KScV2F10 (#51) | PBE+U | total magnetic moment: 0.00 μB/formula unit
Ti4CrC5 (#87) | DFT-r2SCAN | total spin moment per formula unit: 0.00 μB